Simulation summary

With DFT-r2SCAN, we obtain for a dilute Al solute in alpha-tantalum hemicarbide a solution energy of Al on the Ta site of 1.15 eV, a heat of solution of aluminum on the tantalum sublattice at the solubility limit of 1.52 eV and a relaxation volume of Al on the Ta site of -1.9 Å3.